BaMoAsO6 (P312) by HSE06 hybrid DFT => unit cell volume 129.8 Å³, number of formula units Z 1
NaFe5O8 (No. 216) by r2SCAN+U => cell volume (Z = 4) 623.3 Å³, volume per atom 11.13 Å³
D024 TiNi3 by optB86b-vdW => unit cell volume (Z = 4) 183.7 Å³, volume per atom 11.48 Å³
tetragonal CrB (I41/amd) by r2SCAN meta-GGA => unit cell volume 131.5 Å³, number of atoms in the cell 16
BaF2 (Cmcm) by DFT (PBE) => unit cell volume 227.8 Å³, number of atoms in the cell 12
EuRu2Si2 (No. 139) by SevenNet-l3i5 (machine-learned potential) => conventional cell volume (Z = 2) 176.3 Å³
Sc4AuAg2Al (No. 166) by DFT (PBEsol) => unit-cell volume (hexagonal axes, 24 atoms) 460.7 Å³
PbTiSb2 (No. 160) by DFT (PBE) => unit cell volume (hexagonal axes, Z = 3) 439.8 Å³
Mo2PtNi (Cmmm) by r2SCAN meta-GGA => unit cell volume 113.3 Å³, number of atoms in the cell 8, volume per atom 14.16 Å³
Sr3Ca3PbS8 (R-3m) by r2SCAN+rVV10 => volume of the unit cell (hexagonal axes) 1182 Å³, number of atoms in the cell 45
Y2GeTe4 (No. 1) by r2SCAN+rVV10 => unit-cell volume 2274 Å³, number of atoms in the cell 70
LaCu2Si2 (I4/mmm) by rev-vdW-DF2 => cell volume V 170.2 Å³, number of formula units Z 2, volume per atom 17.02 Å³
Y11W12SiO48 (No. 1) by r2SCAN+U => cell volume (Z = 1) 929.5 Å³
YNbO4 (No. 12) by DFT-LDA => conventional cell volume 355.9 Å³, number of formula units Z 4
HfZrMg10 (C2/m) by optB86b-vdW => cell volume (24 atoms) 526.3 Å³, volume per atom 21.93 Å³
Ca2Mg4PBi3 (No. 8) by PET-MAD-S 1.6+D3(BJ) (machine-learned potential) => volume of the conventional unit cell 545.7 Å³, number of formula units Z 2
CaTe2F10 (No. 15) by r2SCAN+rVV10 => volume of the conventional unit cell 706.7 Å³, number of atoms in the cell 52, volume per atom 13.59 Å³
Ta2NbNi9 (I4/mmm) by r2SCAN meta-GGA => unit cell volume (24 atoms) 288.5 Å³, volume per atom 12.02 Å³
MgSc2Zr (No. 123) by DFT (PBEsol) => unit cell volume 91.38 Å³, number of atoms in the cell 4
CdMgZn3O5 (No. 1) by HSE06 hybrid DFT => conventional cell volume 127.5 Å³, number of formula units Z 1
Ca2Cu3TaO6 (No. 12) by r2SCAN meta-GGA => volume of the unit cell 340.8 Å³, number of atoms in the cell 24, volume per atom 14.20 Å³
rocksalt ScN (No. 225) by DFT (PBE) => volume of the conventional unit cell 92.02 Å³, number of formula units Z 4
SrSiNbVO8 (P3) by PET-OMat-S (machine-learned potential) => conventional cell volume 175.1 Å³, number of atoms in the cell 12
antiperovskite Er3AlC by r2SCAN meta-GGA => cell volume (Z = 1) 111.2 Å³